DFT results

SrMg2WN4 in Pmn21, electrons
functional: HSE06 + SOC
Seebeck coefficient at 300 K and a carrier concentration of 1e+18 cm⁻³: -483 μV/K
Seebeck coefficient at 300 K and a carrier concentration of 1e+19 cm⁻³: -287 μV/K
Seebeck coefficient at 300 K and a carrier concentration of 1e+20 cm⁻³: -113 μV/K
Seebeck coefficient at 300 K and a carrier concentration of 1e+21 cm⁻³: -22 μV/K

tetragonal ordered CdSe0.75Te0.25 in P-4m2
functional: DFT (r2SCAN)
calculated maximum gap around the Fermi energy: 0.905 eV
calculated highest occupied to lowest unoccupied eigenvalue gap: 0.905 eV

tetragonal MnPd6In in P4/mmm
functional: DFT (r2SCAN)
shear modulus: 46.7 GPa
modulus of elasticity: 128 GPa
Poisson coefficient: 0.37
mass density: 10.9 g/cm^3
incompressibility K: 162 GPa
elastic anisotropy index Aᵁ: 1.8

Y2Cu5Zn12 in R-3m
functional: DFT (r2SCAN)
ρλ figure of merit along the worst transport axis: 17.1 ×10⁻¹⁶ Ω m²

MgNi4Cu in F-43m
functional: DFT (r2SCAN)
Ni-3d N(E_F) per eV per Ni atom: 0.78
Cu-3d N(E_F) per eV per Cu atom: 0.083

TlPbGeTe3 in P21/m
functional: r²SCAN+rVV10
Te-5s N(E_F) per eV per Te atom: 0.007
Te-5p N(E_F) per eV per Te atom: 0.18

monoclinic Au6ZnGa2 in C2/m
functional: DFT (r2SCAN)
Fermi-level DOS including spin-orbit effects: 0.27 per eV per atom

AgSbF6 in R-3, at 3 GPa
functional: PBEsol+D3(BJ)
wavenumber of the lowest-lying optical phonon at the Brillouin zone centre (negative if imaginary): 78.75 cm^-1

hexagonal CaNi3Si2 in P6/mmm, Zr_Ca center, 1/6 substitution
functional: DFT (r2SCAN)
electronic density of states near the Fermi level (within about 0.4 eV): 0.550 states/eV per atom

YVO2(SeO3)2 in Aem2, (110) surface, ending in O over O and O
functional: DFT (r2SCAN)
calculated surface gap: 1.13 eV

Pm-3n W(111) on P-3m1 HfS2(0001)
functional: r²SCAN+rVV10
remark: this method failed a lab check: work of separation
ideal work of separation (W_sep): 2.17 J/m^2

monoclinic LaRhPdSn2 in P21/m
functional: hybrid DFT (HSE06)
calculated band gap: 0.00 eV

cubic BP(110) on a cubic AlP(110) substrate
functional: r²SCAN+rVV10
ideal work of separation (W_sep): 1.84 J/m^2
shortest distance across the interface: 1.96 Å
interface dipole potential step ΔV: 0.90 eV

hexagonal Ca3CuAl3Si2 in P-62m
functional: DFT (r2SCAN)
400–700 nm absorption cross section per volume of a sphere in water in the small-particle limit: 14 μm²/μm³
700–1350 nm absorption cross section per volume of a sphere in water in the small-particle limit: 3.6 μm²/μm³

monoclinic BaWN3 in P21/c
functional: DFT (r2SCAN)
mean atomic volume: 16.8 Å³ per atom

Y4PdSn3 in Pmm2
functional: DFT (r2SCAN)
remark: metallic, and in good metals electrons carry most of the heat
B/G: 2.10
longitudinal acoustic velocity: 4.30 km s⁻¹
shear sound velocity: 2.32 km s⁻¹
average sound velocity: 2.59 km s⁻¹
Debye temperature θ_D: 259 K
minimum phonon thermal conductivity: 0.56 W m⁻¹ K⁻¹